Compound  Symmetry  Functional  Remark  Magnetic moment [μB per formula unit]
Ir2RhTe3Cl3  Cmc2_1, orthorhombic  r2SCAN+D4  -  0.00
VHfO4  I4_1md, tetragonal  PBEsol  -  1.00
CdSi2As2  P1, triclinic  r2SCAN  -  0.00
NaSn4P3O12  R3c, rhombohedral  r2SCAN  -  0.00
Ni2CoTaO6  R3  AM05  another spin order may be lower  3.99
Fe10Re2Nd  Immm, orthorhombic  r2SCAN  4f moments left out  24.08
Ta2Ti2SrBa2KO12  R-3m, rhombohedral  r2SCAN  -  0.00
AlVO3  P2_1/m, monoclinic  HSE06  not the ground state  2.0
Mg2LaSi2  P4/mmm, tetragonal  r2SCAN  -  0.00
Fe2BiTiO6  R3, rhombohedral  PBE  -  0.10
Ni2Ti4O  Fd-3m, cubic  vdW-DF2  in its own antiferromagnetic order  0.00
Mn2HgSeTe2  P3m1, trigonal  PBEsol  not the ground state  9.93
VMnO4  Imma, orthorhombic  r2SCAN+U  -  0.00
Bi2SnTe2  P-3m1  r2SCAN+rVV10  -  0.00
Cs2CrF4  P4/mmm  r2SCAN+U  -  0.00
Mn6V2ScGe4  P6/mmm, hexagonal  r2SCAN  -  0.00